Crystal, Symmetry, System, Method, Remark, Result
rhombohedral Na3Sn2ClF6, #167, Sb substituting for Sn, r2SCAN with HSE06 band edges, -, "zero-phonon line (ZPL) for hole capture at q = 0 3.00 eV; relaxation energy E_rel (hole capture, initial charge 0) 1.45 eV; mean energy of the phonons coupled to hole capture by a centre of charge 0 39 meV; classical barrier ΔEb for non-radiative hole capture in the 0 charge state 0.42 eV; emission peak energy for radiative hole capture in charge state 0 1.55 eV; FWHM at 300 K of the luminescence from hole capture by a centre of charge 0 0.70 eV"
orthorhombic Bi3B5O12, #62, "Cl substituting for O, crystallographic site 4c, frac. coords. [0.34, 0.25, 0.15]", r2SCAN+rVV10 with HSE06 band edges, -, "zero-phonon line (ZPL) for hole capture at q = 0 3.51 eV; relaxation energy E_rel (hole capture, initial charge 0) 1.36 eV; mean energy of the phonons coupled to hole capture by a centre of charge 0 52 meV; classical barrier ΔEb for non-radiative hole capture in the 0 charge state 0.85 eV; emission peak energy for radiative hole capture in charge state 0 2.15 eV; FWHM at 300 K of the luminescence from hole capture by a centre of charge 0 0.72 eV"
tetragonal SrGaAlS4, #125, interstitial H, r2SCAN with HSE06 band edges, -, "zero-phonon line (ZPL) for hole capture at q = -1 2.14 eV; relaxation energy E_rel (hole capture, initial charge -1) 1.13 eV; mean energy of the phonons coupled to hole capture by a centre of charge -1 16 meV; lower-bound estimate of the Huang–Rhys parameter S for hole trapping in charge state -1 70.5; classical barrier ΔEb for non-radiative hole capture in the -1 charge state 0.23 eV; emission peak energy for radiative hole capture in charge state -1 1.01 eV"
rhombohedral SrCaNF, #160, Li substituting for Ca, r2SCAN with HSE06 band edges, further charges may be stable, "zero-phonon energy for electron capture at a centre of charge 0 2.07 eV; reorganization energy for electron capture by the q = 0 defect 0.62 eV; average phonon energy for electron capture in charge state 0 44 meV; S (Huang–Rhys, lower bound) for e⁻ capture at q = 0 14.0; classical barrier for nonradiative electron capture in the 0 charge state 0.84 eV; peak photon energy emitted if electron capture by the 0 charge state is radiative 1.45 eV"